Calculated properties

LaZn2GaAl [Imm2] by HSE06 hybrid DFT => average DOS within approximately ±0.2 eV of the Fermi level 0.219 states/eV per atom
Y2AsBi [P4/mmm] by DFT (PBEsol) => average DOS within approximately ±0.2 eV of the Fermi level 0.119 states/eV per atom, Voigt–Reuss–Hill shear modulus 42.49 GPa, VRH Young's modulus 105.9 GPa, elastic tensor component C11 123.2 GPa, elastic tensor component C12 65.39 GPa, elastic tensor component C13 19.33 GPa
TiCo7 [P-6m2] by r2SCAN+rVV10 (remark: doubtful) => average DOS within approximately ±0.2 eV of the Fermi level 0.906 states/eV per atom, DOS spin polarization near E_F -70.41 %, highest spin moment of any atom 1.854 μ_B
AuAg₈ [I4/mmm], (100) face, thickness t = 4.3 Å by HSE06 hybrid DFT (remark: doubtful) => average DOS within approximately ±0.2 eV of the Fermi level 0.240 states/eV per atom
Ta₂Se₃ [P2₁/m], +0.5% [100] uniaxial strain by OFR2 => average DOS within approximately ±0.2 eV of the Fermi level 0.425 states/eV per atom
neptunium [P4/nmm], biaxially strained by +3.6% in the (001) plane by WC => average DOS within approximately ±0.2 eV of the Fermi level 2.822 states/eV per atom, average Fermi velocity 1.692 10⁵ m/s
Cd3PtGa3Ge2 [P-62m], on the lattice of Mg3PtGa3Ge2 by SCAN+rVV10 (remark: doubtful) => average DOS within approximately ±0.2 eV of the Fermi level 0.334 states/eV per atom
TiGe [Cmcm], (001) face, thickness t = 16.5 Å by r2SCAN meta-GGA => average DOS within approximately ±0.2 eV of the Fermi level 0.507 states/eV per atom
VMo [P4/nmm] by DFT (PBEsol) => average DOS within approximately ±0.2 eV of the Fermi level 0.707 states/eV per atom, average Fermi velocity 5.810 10⁵ m/s, Voigt–Reuss–Hill shear modulus 89.98 GPa, VRH Young's modulus 239.9 GPa, elastic tensor component C11 425.1 GPa, elastic tensor component C12 143.5 GPa
MgCu2Ga [P4/mmm] by DFT (PBEsol) => average DOS within approximately ±0.2 eV of the Fermi level 0.272 states/eV per atom, average Fermi velocity 10.67 10⁵ m/s
Zr₂AuAg [I4/mmm], (100) face, thickness t = 8.5 Å by HSE06 hybrid DFT (remark: doubtful) => average DOS within approximately ±0.2 eV of the Fermi level 0.942 states/eV per atom
Au₄In₂SnSb [I4/mmm] by r2SCAN meta-GGA (remark: doubtful) => average DOS within approximately ±0.2 eV of the Fermi level 0.306 states/eV per atom